DFT results

Li2BaCd2Ge2 (lithium barium cadmium germanide) (R-3m, rhombohedral); r²SCAN; electron–phonon coupling constant times mean square phonon energy: 91 meV²; logarithmic average phonon frequency ω_log in r2SCAN: 11.6 meV
La2InBi4 intermetallic (P-4m2, tetragonal); GGA-PBEsol; electron–phonon coupling constant times mean square phonon energy: 28 meV²; logarithmic average phonon frequency ω_log: 7.9 meV
Li2BaAg2Bi2 (R-3m); GGA-PBEsol; electron–phonon coupling constant times mean square phonon energy: 44 meV²; logarithmic average phonon frequency ω_log: 8.6 meV
Hf2S (hafnium sulfide) (P6_3/mmc, hexagonal); GGA-PBEsol; electron–phonon coupling constant times mean square phonon energy: 120 meV²; logarithmic average phonon frequency ω_log: 14.9 meV